Ba$_2$CaScTi$_2$O$_9$ [P-3m1] | GGA-PBEsol (remark: doubtful: the cell and its end members may not have kept one structure) | energy of mixing ΔE$_{mix}$ (reference states: Ba$_3$ScTi$_2$O$_9$ and Ca$_3$ScTi$_2$O$_9$, both in space group P-3m1): 5.137 meV/atom